{"compound": "rhombohedral Ca3O5Si", "system": "N on the O site, site 9b at 0.12 0.88 0.46", "method": "r²SCAN with HSE06 band edges", "remark": "The perfect crystal gains by a distortion that a defect or a carrier set off in another calculation, so it is probably unstable at 0 K, and these numbers are for the undistorted form", "free-to-bound emission linewidth at room temperature (electron capture in charge state 0) [eV]": 0.74}
{"compound": "Bi2AlS4I", "space_group": "C2/m", "method": "PET-MAD-S 1.6 (machine-learned potential)", "remark": "without LO-TO splitting", "ω_max(Γ) [cm⁻¹]": 396}